cubic Laves phase LuAl₂ by rVV10 => unit cell volume 461.8 Å³, number of formula units Z 8, volume per atom 19.24 Å³
In₅Se₈ in F4̄3m by r2SCAN+rVV10 => cell volume 1388 Å³, number of atoms in the cell 52, volume per atom 26.70 Å³